With DFT-r2SCAN, we obtain for intermetallic Fe$_{2}$Pd$_{3}$Cu (P4/mmm) a plasma frequency of 6.37 eV, a rms Fermi velocity of 5.59 ×10⁵ m/s, a resistivity times mean free path of 8.41 ×10⁻¹⁶ Ω m², a lowest plasma frequency of 6.23 eV, a highest plasma frequency of 6.44 eV and a resistivity times mean free path along best axis of 7.47 ×10⁻¹⁶ Ω m².
Calculations on intermetallic Hf$_{2}$Fe$_{3}$Ir (R-3m) with DFT-r2SCAN yield a unscreened plasma energy of free electrons of 3.65 eV, a lowest plasmon of 19.06 eV, a plasmonic quality −ε1/ε2 at 633 nm of 0.05, a sunlight absorbed by an opaque piece of 41 %, a daylight through a 10 nm film of 18 % and a width of hyperbolic range of 0.00 eV.
With DFT-PBEsol, we obtain for InGaP$_{2}$ (indium gallium phosphide) (R3m) (R3m order with 38% unlike pairs) a formation energy of -0.27 eV per atom.
Calculations on Si$_{0.56}$Al$_{0.44}$O$_{0.98}$N$_{0.53}$ glass with r²SCAN with HSE06's shift (remark: a learned potential made the glass) yield a calculated Tauc gap of 5.26 eV and a refractive index at 633 nm of 1.750.
With DFT-r2SCAN, we obtain for Pr2AuP2O (C2/m) a colour CIELAB (L*) of 67, a colour CIELAB (a*) of -3, a colour CIELAB (b*) of 0.00 and a colour CIELAB (C*) of 3.
With r²SCAN+rVV10, we obtain for Pt2TeS6 (P-31m) a states at the Fermi level per eV per atom of its element (Pt 5d) of 0.087, a states at the Fermi level per eV per atom of its element (Te 5s) of 0.031, a states at the Fermi level per eV per atom of its element (Te 5p) of 0.017 and a states at the Fermi level per eV per atom of its element (S 3p) of 0.068.
Calculations on electrons in cubic PbZrO3 (Pm-3m) with HSE06 + SOC yield a highest power factor over relaxation time (300 K) of 7.3 ×10¹⁰ W/(m K² s), a highest power factor over relaxation time (600 K) of 20 ×10¹⁰ W/(m K² s) and a highest power factor over relaxation time (900 K) of 35 ×10¹⁰ W/(m K² s).
With DFT-r2SCAN, we obtain for TiFe$_{3}$Si$_{2}$ (titanium iron silicide) (P-3m1) a formation energy of -0.44 eV per atom.
Calculations on Cr$_{2}$RhC (chromium rhodium carbide) (R3m) with DFT-r2SCAN yield a reflectance (450 nm) of 63 %, a reflectance (550 nm) of 66 %, a reflectance (633 nm) of 68 % and a reflectance (650 nm) of 68 %.
Calculations on CrSnS$_{2}$ (chromium tin sulfide) (R-3m) with DFT-HSE06 yield a calculated band gap of 0.00 eV.
Calculations on GeO$_{5}$Sr$_{3}$ (Pa-3) with r²SCAN+rVV10 yield a density of 5.05 g/cm³, an energy above competing phases of 25 meV/atom and a cohesive energy of 5.52 eV/atom.
Calculations on Al$_{2}$O$_{3}$-SiO$_{2}$-B$_{2}$O$_{3}$-SrO glass (molar ratio 44.9:31.5:12.6:11) with r²SCAN+rVV10 (remark: a learned potential made the glass) yield an electronic dielectric constant of 2.58 and a static dielectric constant of 7.17.
With r²SCAN+U, we obtain for NiCoScF$_{7}$ (nickel cobalt scandium fluoride) (P2$_{1}$2$_{1}$2) a net magnetic moment of 0.00 μB per atom.
With DFT-r2SCAN, we obtain for Ru2InSn (Fm-3m) a mean Bader basin volume (Ru) of 17.7 Å³, a mean Bader basin volume (In) of 14.3 Å³ and a mean Bader basin volume (Sn) of 15.7 Å³.
Calculations on intermetallic PdCu$_{14}$Zn (Amm2) with DFT-r2SCAN yield a states at the Fermi level of 0.26 per eV per atom.
Calculations on La2PtGe (P21/m) with DFT-r2SCAN yield an absorption of a small sphere in water (400 to 700 nm) of 18 μm²/μm³ and an absorption of a small sphere in water (700 to 1350 nm) of 5.7 μm²/μm³.
Calculations on a Nb–C defect pair (NbZr–CO) in monoclinic zirconium oxide (P2$_{1}$/c) with DFT-HSE06 (remark: C_O–Nb_Zr(+7) may not be converged) yield a metastable transition level above valence band (+7/+6) of 2.71 eV and a metastable transition level below conduction band (+7/+6) of 2.49 eV.
Calculations on GaHfO$_{6}$Sb (P4$_{2}$nm) with DFT-r2SCAN (remark: signs depend on the cell's orientation) yield an electrons' part of the Pockels coefficient (r33) of -0.15 pm/V, an electrons' part of the Pockels coefficient (r51) of 0.00 pm/V and an electrons' part of the Pockels coefficient (r13) of 0.00 pm/V.
With DFT-r2SCAN, we obtain for intermetallic Ca$_{2}$Ag$_{2}$Sn (P4/mbm) a mean Bader basin volume (Ca) of 14.6 Å³, a mean Bader basin volume (Ag) of 28.9 Å³ and a mean Bader basin volume (Sn) of 37.4 Å³.
With DFT-HSE06, we obtain for GeIrO4 (Cmmm) a calculated band gap of 0.87 eV.
With DFT-r2SCAN, we obtain for intermetallic La$_{2}$CoRu$_{3}$ (R-3m) a volume of 18.4 Å³ per atom.
Calculations on SrAg$_{2}$ZrF$_{8}$ (strontium silver zirconium fluoride) (Pmmm) with DFT-r2SCAN yield an elastic constant (C44) of 15.7 GPa, an elastic constant (C55) of 28.2 GPa and an elastic constant (C66) of 14.3 GPa.
Calculations on intermetallic ThAu$_{2}$ (P6/mmm) with PBEsol + SOC yield a resistivity at 300 K of 22.0 μΩ cm.
Calculations on Ca$_{2}$FN$_{2}$ (C2/c) with HSE06 + SOC yield a undoped Seebeck coefficient (300 K) of 0 μV/K, a undoped Seebeck coefficient (600 K) of 1 μV/K and a undoped Seebeck coefficient (900 K) of 2 μV/K.
With DD-RSH-CAM, we obtain for an O vacancy (VO) in Sr$_{2}$B$_{5}$O$_{9}$(OH)·H$_{2}$O (P1) (site 1a at 0.44 0.85 0.92) (remark: further charges may be stable) a transition level above valence band (+2/0) of 5.86 eV and a transition level below conduction band (+2/0) of 3.67 eV.
With DFT-r2SCAN, we obtain for intermetallic MgNi$_{3}$Sn$_{2}$ (P6/mmm) a nearest neighbours (Ni–Sn) of 2.54 Å and a nearest neighbours (Mg–Sn) of 3.10 Å.
Calculations on Sr3Ag2O5 (Immm) with DFT-r2SCAN yield a plasma frequency of 2.93 eV, a rms Fermi velocity of 5.09 ×10⁵ m/s, a resistivity times mean free path of 34.6 ×10⁻¹⁶ Ω m², a lowest plasma frequency of 0.43 eV, a highest plasma frequency of 5.01 eV and a resistivity times mean free path along best axis of 12.1 ×10⁻¹⁶ Ω m².
Calculations on Tl$_{2}$BaNbBr$_{8}$ (thallium barium niobium bromide) (P2/m) with r²SCAN+rVV10 yield a volume of 35.4 Å³ per atom.
With DFT-PBEsol, we obtain for Ba$_{4}$GePb$_{2}$SiZn$_{4}$ (Imm2) a bulk modulus of 41 GPa.
Calculations on a neutral Sc vacancy (VSc) (site 2 of 2) in S$_{2}$Sc$_{3}$Se (Immm) (30-atom cell, from the pure elements) with DFT-HSE06 (remark: doubtful: it includes the strain energy of another functional's geometry) yield a formation energy of 0.37 eV.
Calculations on SSb$_{4}$Y$_{5}$ (Immm) with r²SCAN+rVV10 yield a permittivity at 633 nm (ε1) of 9.8 and a permittivity at 633 nm (ε2) of 10.
With DFT-r2SCAN, we obtain for silver chromium thiophosphate (AgCrP$_{2}$S$_{6}$) (P-31c) (remark: the magnetic order is undecided) a largest atomic moment of 2.84 μB, a magnetisation of 0.00 T and a lead of parallel spins over the best other order of 0.0 meV per magnetic atom.